scandia (Sc$_{2}$O$_{3}$) (R-3c)
functional: DFT-LDA
conventional cell volume (hexagonal axes, Z = 6): 335.9 Å³
volume per atom: 11.20 Å³

RbRhSe$_{2}$ (R-3m)
functional: DFT-LDA
unit cell volume (hexagonal axes, Z = 3): 275.1 Å³
volume per atom: 22.93 Å³

CuZn2O3 (Cm)
functional: MACE-MPA-0 (machine-learned potential)
unit cell volume: 293.8 Å³
number of atoms in the cell: 24
volume per atom: 12.24 Å³

Ba$_{2}$SrWO$_{6}$ (C2/m)
functional: r²SCAN
cell volume: 316.8 Å³
number of atoms in the cell: 20

Zn9Ni2Au (P4/mmm)
functional: r2SCAN-L
conventional cell volume: 163.8 Å³
number of atoms in the cell: 12
volume per atom: 13.65 Å³

Cs$_{2}$Li$_{4}$Ac$_{2}$BiSb$_{3}$ (Cm)
functional: SOGGA
cell volume V (Z = 2): 784.0 Å³

Mn$_{4}$CN (P-6m2)
functional: r²SCAN
unit cell volume: 65.64 Å³
number of atoms in the cell: 6
volume per atom: 10.94 Å³

Ba2Cu3O5 (Immm)
functional: SevenNet-0 (machine-learned potential)
cell volume V: 284.1 Å³
number of formula units Z: 2

GaAlSb$_{2}$ (R3m)
functional: CHGNet 0.3.0 (machine-learned potential)
conventional cell volume (hexagonal axes): 358.5 Å³
number of formula units Z: 3
volume per atom: 29.88 Å³

Rh$_{5}$Zn$_{4}$Ga (P4/mmm)
functional: r²SCAN
volume of the unit cell: 133.2 Å³
number of formula units Z: 1
volume per atom: 13.32 Å³

GeH$_{3}$AsO$_{6}$ (Pc)
functional: r2SCAN+rVV10
unit cell volume (22 atoms): 169.8 Å³

Tl$_{2}$PdBr$_{5}$Cl (Cm)
functional: r2SCAN+rVV10
unit cell volume: 513.4 Å³
number of atoms in the cell: 18

CdH$_{12}$TeO$_{9}$ (R3)
functional: HSE
cell volume (hexagonal axes): 676.7 Å³
number of atoms in the cell: 69
volume per atom: 9.807 Å³

WCo3 (R-3m)
functional: MACE-MPA-0 (machine-learned potential)
cell volume (hexagonal axes): 416.9 Å³
number of formula units Z: 9

monoclinic V$_{6}$C$_{5}$ (C2/m)
functional: GGA-PBEsol
unit cell volume: 208.8 Å³
number of atoms in the cell: 22
volume per atom: 9.491 Å³

Sc3IrO (Cmcm)
functional: r²SCAN
volume of the unit cell: 322.2 Å³
number of atoms in the cell: 20
volume per atom: 16.11 Å³

chalcopyrite-type BeSiP$_{2}$
functional: MS-B86bl
unit cell volume: 269.9 Å³
number of atoms in the cell: 16

In5Al2Sb7 (R3m)
functional: MACE-MPA-0 (machine-learned potential)
cell volume V (hexagonal axes): 1439 Å³
number of atoms in the cell: 42

SiSeF8 (I-4, #82)
functional: r2SCAN+rVV10
cell volume (80 atoms): 1211 Å³

Zr4ZnGaC2 (P-6m2)
functional: r²SCAN
volume of the conventional unit cell: 136.4 Å³
number of formula units Z: 1

CuTi$_{16}$S$_{32}$ (R3m)
functional: r²SCAN
unit-cell volume (hexagonal axes): 2865 Å³
number of atoms in the cell: 147

Au2Cd3 (I4/mmm)
functional: r²SCAN
unit cell volume: 193.0 Å³
number of atoms in the cell: 10

Ca4(CN2)N2 (P-1)
functional: HSE
cell volume V: 143.7 Å³
number of formula units Z: 1

MnCrGe$_{2}$ (Fm-3m)
functional: MACE-MPA-0 (machine-learned potential)
cell volume (Z = 4): 223.0 Å³